Computed values

r2SCAN run on orthorhombic ordered Sn0.5Ge0.5 (Pmma), (001) facet, 12.3 Å layer with hydrogen surface passivation finished: E_surf with the bulk solid and H2 molecules as reference states = 0.863 J/m²
r2SCAN+U+rVV10 run on tetragonal KCrBrCl2 (P4/mmm) finished: Fermi-level DOS projected onto Cr 3d orbitals (per eV per Cr atom) = 0.57, Fermi-level DOS projected onto Br 4p orbitals (per eV per Br atom) = 0.065, Fermi-level DOS projected onto Cl 3p orbitals (per eV per Cl atom) = 0.047
r2SCAN run on hexagonal YRu3B2 (P6/mmm) finished: average QTAIM charge of Y = 1.68 e, average QTAIM charge of Ru = -0.36 e, average QTAIM charge of B = -0.30 e
r2SCAN+U run on trigonal SrZnNiF6 (P-31c) finished: energy above the convex hull = 13 meV/atom, D_calc = 4.29 g/cm^3
HSE06 run on orthorhombic CrAu2 (Pnma), at 6 GPa finished: N(E) within ~0.4 eV of EF = 0.341 states/eV per atom, largest atomic spin magnetic moment = 4.044 Bohr magnetons
r2SCAN+rVV10 run on cubic CsBr(100) with a cubic LaP(100) overlayer finished: separation work = 0.38 J/m², shortest film–substrate distance = 3.06 Å, potential step due to the interface dipole = -0.14 eV
r2SCAN+U and HSE06 run on monoclinic Y2MnFeO6 (P21/c) finished: ε∞ = 5.00, ionic dielectric constant = 17.4, real part of the refractive index = 2.24, birefringence Δn = 0.069, sub-gap reflectivity R = 0.146, electronic polarizability αe = 15.4 Å³ per formula unit
r2SCAN run on cubic GaV4S8 finished: second-order elastic constant C11 = 137 GPa, second-order elastic constant C12 = 53.3 GPa, second-order elastic constant C44 = 57.4 GPa
r2SCAN run on Sr3ZnSb2O9 (P-3m1) (remark: has imaginary modes) finished: ε∞ = 4.01, real part of the refractive index = 2.00, birefringence Δn = 0.021, sub-gap reflectivity R = 0.112, electronic polarizability αe = 23.0 Å³ per formula unit, frequency of the highest polar LO mode = 791 1/cm
HSE06 run on Pd4Al3 (Immm) finished: min. optical phonon freq. at Γ (imag. as negative) = 51.85 1/cm
r2SCAN run on TiNb3S4Se4 (P3m1) finished: N(E) within ~0.4 eV of EF = 0.371 states/eV per atom, spin polarisation in the vicinity of the Fermi level = -36.64 %, largest atomic spin magnetic moment = 0.525 Bohr magnetons
r2SCAN run on tetragonal Ba2Mg3GaGe4 (P-4m2) finished: g(EF) = 0.20 per eV per atom
r2SCAN run on Ba2BiIrO6 (Fm-3m) finished: Curie temperature TC = 184 K, mean-field estimate of the ordering temperature = 242 K, asymptotic Curie temperature = 242 K, magnon band width = 94 meV
r2SCAN, under hydrostatic pressure run on MnGa3 (P42/mnm) finished: bulk modulus B under hydrostatic conditions = 80 GPa
r2SCAN run on tetragonal HoSe2 (P4/nmm) finished: second-order elastic constant C11 = 140 GPa, second-order elastic constant C12 = 73.6 GPa, second-order elastic constant C13 = 43.8 GPa, second-order elastic constant C33 = 162 GPa, second-order elastic constant C44 = 40.4 GPa, second-order elastic constant C66 = 30.9 GPa
r2SCAN run on β-boron trioxide (Cmc21), temperature: 300 K finished: phonon thermal conductivity in the a direction inside one 100 nm grain = 52 W/m-K, b-axis lattice thermal conductivity of a single 100 nm grain = 40 W/m-K, lattice contribution to the thermal conductivity along c within one grain of size 100 nm = 44 W/m-K